tetragonal La5MgS8 (I-4, No. 82) by r2SCAN => unit cell volume 661.4 Å³, number of formula units Z 2
HfTiN (Cmmm) by PBE => unit cell volume 168.6 Å³, number of formula units Z 4
WONI (Pnma) by r2SCAN+rVV10 => unit cell volume 326.1 Å³, number of formula units Z 4
orthorhombic LaNiRhAl5 (Imm2, No. 44) by r2SCAN => unit cell volume (16 atoms) 282.9 Å³
Ti (Im-3m) by vdW-DF-cx => unit cell volume (2 atoms) 33.48 Å³, volume per atom 16.74 Å³
rhombohedral Li7NbO6 (R3, No. 146) by r2SCAN => unit cell volume (hexagonal axes, 42 atoms) 382.8 Å³
triclinic LaNiCu2 (P-1, No. 2) by r2SCAN+rVV10 => unit cell volume 134.2 Å³, number of formula units Z 2
Hf4ZnGaC2 (P-6m2) by SevenNet-0 (machine-learned potential) => unit cell volume 133.4 Å³, number of atoms in the cell 8